First-principles data

r2SCAN+rVV10 gives YBiTe3 [P2_1/m] (at T = 600 K) a median group speed of heat-carrying modes in the direction of best heat conduction of 1.0 km/s and a median τ of heat-carrying phonons along the κ_max direction of 8.5 ps. r2SCAN gives Hf8C4N [R-3m] a N-site V_zz of -0.69 ×10²¹ V/m², an EFG asymmetry parameter η at the N site of 0.00, a modulus of the nitrogen nuclear quadrupole coupling e²Qq/h of 0.340 MHz and a highest pure quadrupole resonance frequency of nitrogen of 0.255 MHz. r2SCAN gives ScNiGa [Pnma] a bulk elastic modulus of 118 GPa. r2SCAN gives a disordered solid solution of V0.5Ni0.5B [Cmcm] an average V–B nearest-neighbor distance of 2.22 Å and an average Ni–B nearest-neighbor distance of 2.20 Å. HSE06 gives PbVSbO6 [P312] a computed bandgap energy of 1.61 eV. r2SCAN predicts that CuAlSn2 [C2/m] has a net magnetic moment μ of 0.00 Bohr magnetons per atom. HSE06 predicts that PmRhTe [F-43m] (remark: 4f levels left out) has a computed bandgap energy of 1.20 eV. r2SCAN predicts that YRu2As2 [I4/mmm] has a ρλ figure of merit along the worst transport axis of 24.1 ×10⁻¹⁶ Ω m². r2SCAN gives YPdAu2 [Pmmn] an imaginary part of the dielectric constant due to interband transitions at 3 eV of 11 and an imaginary part of the dielectric constant due to interband transitions at 5 eV of 8.2. r2SCAN predicts that La6Co2Ga [Immm] has an imaginary part of the dielectric constant due to interband transitions at 0.5 eV of 73, an imaginary part of the dielectric constant due to interband transitions at 0.75 eV of 61, an imaginary part of the dielectric constant due to interband transitions at 1 eV of 51, an imaginary part of the dielectric constant due to interband transitions at 1.25 eV of 40, an imaginary part of the dielectric constant due to interband transitions at 1.5 eV of 32 and an imaginary part of the dielectric constant due to interband transitions at 2 eV of 23. r2SCAN with HSE06 band edges predicts that a v(N) center in Sr2O(CN2) [R-3m] (remark: further charges may be stable) has a number of singly occupied orbitals in the +1 charge state of 0.00, a number of singly occupied orbitals in the 0 charge state of 1, a number of singly occupied orbitals in the -1 charge state of 0.00 and a number of singly occupied orbitals in the -3 charge state of 0.00. r2SCAN gives Ca4Sn2Te7Se [Pm] a first-shell ⟨d⟩ at the Te site of 3.166 Å. vdW-DF2 gives WTi5N3 [P3m1] (at the lattice parameters of WMo5N3) a computed bandgap energy of 0.00 eV. r2SCAN gives BiGaCrO6 [P4_2nm] (at T = 300 K) a lattice thermal conductivity along the a axis of 7.8 W m-1 K-1, a κ_L,b of 7.8 W m-1 K-1 and a lattice part of the thermal conductivity along c of 7.6 W m-1 K-1. r2SCAN+U predicts that ZnNiF6 [R-3] (at T = 600 K) has a lattice thermal conductivity along the a axis of 2.8 W m-1 K-1, a κ_L,b of 2.8 W m-1 K-1 and a lattice part of the thermal conductivity along c of 3.8 W m-1 K-1. r2SCAN+U predicts that MgMn2WO6 [P2_1/c] has a Θ_CW of -85 K.